Compound; Space group; Theory; Result
LaZr2Ir2; I4/mmm; DFT (r2SCAN); unit cell volume (10 atoms) 228.3 Å³
BiSeI; C2/m; rVV10; "unit cell volume 411.5 Å³; number of atoms in the cell 12"
Ag₂P; #191; PBE+D3(BJ); "unit cell volume 51.47 Å³; number of atoms in the cell 3"
Bi₂Te; #129; PBE+D3(BJ); "unit cell volume (6 atoms) 179.6 Å³; volume per atom 29.93 Å³"
TaHf2MoCo2; Fmm2; hybrid DFT (HSE06); "volume of the conventional unit cell (24 atoms) 378.2 Å³; volume per atom 15.76 Å³"
Co2As2O7; Amm2; r2SCAN+U; cell volume (Z = 2) 295.9 Å³
InGa2P3; Imm2; PET-OMat-S (machine-learned potential); cell volume (12 atoms) 271.1 Å³
InCuAl₂O₄; #187; DFT-LDA; "unit cell volume 84.20 Å³; number of atoms in the cell 8"